Simulation summary

| crystal | symmetry | method | result |
|---|---|---|---|
| LuCrO4 | I41/amd | HSE06 | unit-cell volume 304.1 Å³; number of atoms in the cell 24 |
| ordered Si$_{0.5}$Ge$_{2.5}$N$_{4}$ | Pm | PBEsol | unit-cell volume (14 atoms) 171.5 Å³ |
| AsBrZn2 | I-42d, tetragonal | r2SCAN+rVV10 | unit-cell volume (16 atoms) 391.2 Å³ |
| Al$_{5}$Co$_{2}$ | P6$_{3}$/mmc | r2SCAN | unit-cell volume 376.0 Å³; number of formula units Z 4 |